{"compound": "Fm-3m Pd(100) on Fm-3m SrO(100)", "method": "r²SCAN+rVV10", "shortest interatomic distance across the interface [Å]": 2.32, "interfacial dipole energy [eV]": 2.71}
{"compound": "Ba3HfSn2O9", "space_group": "P-3m1", "system": "conduction electrons", "method": "HSE06 + SOC", "S (300 K, doping 1e+18 cm⁻³) [μV K⁻¹]": -344, "S (300 K, doping 1e+19 cm⁻³) [μV K⁻¹]": -161, "S (300 K, doping 1e+20 cm⁻³) [μV K⁻¹]": -45}
{"compound": "HfTiMoPt", "space_group": "F-43m", "method": "DFT (r2SCAN)", "orbital-resolved DOS at E_F for Hf 5d (eV⁻¹ per Hf atom)": 0.24, "orbital-resolved DOS at E_F for Ti 3d (eV⁻¹ per Ti atom)": 0.46, "orbital-resolved DOS at E_F for Mo 4d (eV⁻¹ per Mo atom)": 0.24, "orbital-resolved DOS at E_F for Pt 5d (eV⁻¹ per Pt atom)": 0.29}
{"compound": "Sr(BF4)(PF6)", "space_group": "P-62m", "method": "DFT (r2SCAN)", "crystal density [g cm⁻³]": 3.11}